DFT results

Compound; Functional; Remark; Result
P63mc ZnO(10-10) on R-3m Ca2Pt3O8(0001); r2SCAN+rVV10 with HSE06 band edges; -; "Ev(ZnO) - Ev(Ca2Pt3O8) -0.0942 eV; Ec(ZnO) - Ec(Ca2Pt3O8) -0.535 eV"
YInO3(11-20)/SrGd2O4(100) interface; r2SCAN+rVV10 with HSE06 band edges; 4f levels left out; "Ev(YInO3) - Ev(SrGd2O4) -0.88 eV; Ec(YInO3) - Ec(SrGd2O4) -2.40 eV"
BaO2(001)/Si(100) interface, lattice match 2; r2SCAN+rVV10 with HSE06 band edges; -; "Ev(BaO2) - Ev(Si) -0.389 eV; Ec(BaO2) - Ec(Si) 2.35 eV"
Ba2ZnO3(001)/CaCN2(01-12) interface; r2SCAN+rVV10 with HSE06 band edges; -; "Ev(Ba2ZnO3) - Ev(CaCN2) -0.50 eV; Ec(Ba2ZnO3) - Ec(CaCN2) -0.89 eV"
ZnO(11-20)/AlInP2(100) [zincblende (110)] interface, lattice match 2; r2SCAN+rVV10 with HSE06 band edges; -; "Ev(ZnO) - Ev(AlInP2) -1.01 eV; Ec(ZnO) - Ec(AlInP2) -0.675 eV"
BaBiO3(010)/TiO2(110) (P42/mnm) interface; r2SCAN+rVV10 with HSE06 band edges; -; "Ev(BaBiO3) - Ev(TiO2) 1.50 eV; Ec(BaBiO3) - Ec(TiO2) -1.29 eV"
tetragonal PbTiO3(100)/PbZrO3(100) interface; r2SCAN+rVV10 with HSE06 band edges; -; "Ev(PbTiO3) - Ev(PbZrO3) -0.0234 eV; Ec(PbTiO3) - Ec(PbZrO3) -0.700 eV"
TiS2(0001)/CaMg2As2(0001) interface; r2SCAN+rVV10 with HSE06 band edges; -; "Ev(TiS2) - Ev(CaMg2As2) -0.0992 eV; Ec(TiS2) - Ec(CaMg2As2) -1.33 eV"